Within r2SCAN, YGdO₂S (P3m1) is found to have an EFG Vzz (S) of 1.58 ×10²¹ V/m², an asymmetry parameter of the electric field gradient at S of 0.00, a magnitude of the S quadrupole coupling constant of 2.66 MHz and a highest nuclear quadrupole resonance frequency of sulfur of 1.33 MHz.
Zn3MnS4 (P3m1) was studied in HSE06, where its computed minimum vertical gap between the valence and conduction bands equals 3.40 eV.
Within r2SCAN, CuPt₂Pd (P4/mmm) is found to have an ε2^inter(0.5 eV) of 91, an ε2^inter(0.75 eV) of 59, an ε2^inter(1 eV) of 43, an ε2^inter(1.25 eV) of 34, an ε2^inter(1.5 eV) of 29 and an ε2^inter(2 eV) of 19.
Within PET-OMAD-S (machine-learned potential), KAgSe (P4/nmm) is found to have a lowest optical phonon frequency at Γ (imaginary shown as negative) of 46.54 cm-1.
MgAg2Cd (Fm-3m) was studied in anisotropic Eliashberg theory in r2SCAN, where its Tc (anisotropic Eliashberg, r2SCAN, any SOC correction included) equals 0.0 K.
A (1 1 0) slab of Au₂PtMg₃ (P4/mmm) (film 9.0 angstroms in thickness) was studied in r2SCAN+SOC, where its work function Φ equals 4.1 eV.
Within r2SCAN, YZrFe6B4 (Pmmm) is found to have a saturation magnetization of 0.81 T and a spin polarization P at the Fermi energy of -45 %.
BiY₂Cs₃Se₆ (C2/m) was studied in r2SCAN shifted to the HSE06 gap with spin–orbit coupling, where its computed energy difference ΔE (absorption onset minus band gap) equals 0.03 eV, its direct-transition absorption onset at α = 10 × 10⁴ cm⁻¹ equals 2.74 eV, its absorption coefficient at 589 nm from direct transitions equals 0.00 per μm and its ideal PCE at 0.5 μm absorber thickness (direct transitions only) equals 8.7 %.
Within r2SCAN, Cd₂NiRh (P4/mmm) is found to have a density of states within about 0.2 eV of the Fermi energy of 0.374 states/eV per atom and a mean Fermi speed of 5.038 10⁵ m/s.
Within r2SCAN+U, PuCs₂Br₂Cl₄ (I4/mmm) is found to have a barycentre of the filled part of the Br 4p band referenced to the valence band edge Ev of -1.03 eV, a number of electrons in occupied 3p states per Cl atom of 5.4 and a barycentre of the filled part of the Cl 3p band referenced to the valence band edge Ev of -1.64 eV.
P-3m1 ZrS2(0001) on P21/c Ag2SiS3(10-1) was studied in r2SCAN+rVV10, where its W_sep equals 0.22 J m⁻², its shortest interfacial contact distance equals 2.58 angstrom and its interfacial dipole energy equals -0.28 eV.
V₂Cu₂BaO₈ (P1̄) was studied in r2SCAN, where its energy separation to the next valence band of the same spin equals 0.22 eV.
TaIrMgO₆ (P4₂nm) was studied in r2SCAN, where its avg. Bader charge (Mg) equals 1.77 e, its avg. Bader charge (Ir) equals 2.13 e, its avg. Bader charge (Ta) equals 3.04 e and its avg. Bader charge (O) equals -1.16 e.
Within PET-OMat-S (machine-learned potential), Ga₂In₂As₂PSb (Cmm2) is found to have a cell volume per atom of 27 Å³/atom.
TiZr₄Hf₂ (C2/m) was studied in r2SCAN, where its number of electrons in occupied 5d states per Hf atom equals 3.0, its mean energy of the filled hafnium 5d states measured from the Fermi level equals -1.48 eV, its number of electrons in occupied 4d states per Zr atom equals 3.2, its mean energy of the filled zirconium 4d states measured from the Fermi level equals -1.41 eV, its number of electrons in occupied 3d states per Ti atom equals 2.8 and its mean energy of the filled titanium 3d states measured from the Fermi level equals -1.11 eV.
Within r2SCAN+rVV10 with HSE06 band edges, hexagonal LiPd(101̄0) deposited on cubic perovskite KMgH₃(110) (remark: this method failed a lab check: a barrier's change between two metals on one substrate) is found to have a Schottky barrier to the conduction band of 1.00 eV and a Schottky barrier to the valence band of 2.61 eV.